* α-AlF3, 1s core orbital of fluorine, reference: LiF, in space group 225: r2SCAN meta-GGA binding energy shift 0.86 eV, initial state part of the shift 0.55 eV, screening part of the shift 0.31 eV